Computed values

Calculations on the (0001) face of hexagonal Al3Ti2C4 in P6_3/mmc with r2SCAN (remark: on the Al side of (0001), next to Al, C and Ti) yield a r2SCAN dissociative adsorption energy of N2 (adjacent fragments) of 0.21 eV.